DFT results

Calculations on monoclinic Ba3LaO4 (#12) with r²SCAN yield a line resistivity at 8 nm linewidth and 300 K (square cross-section, r2SCAN with any spin-orbit coupling correction) of 58.9 μΩ·cm, a Drude relaxation time at 300 K (r2SCAN, with any spin-orbit correction) of 11.9 fs, a phonon-limited resistivity at 77 K from the Ziman formula (r2SCAN, including any spin-orbit correction) of 4.10 μΩ·cm, a Drude plasma frequency from r2SCAN, SOC-corrected where applicable of 3.52 eV, a temperature coefficient of the phonon-limited resistivity at 300 K (r2SCAN, with any spin-orbit correction) of 0.385 % per K and a ratio of the resistivity along the least conductive direction to that along the most conductive of 1.19.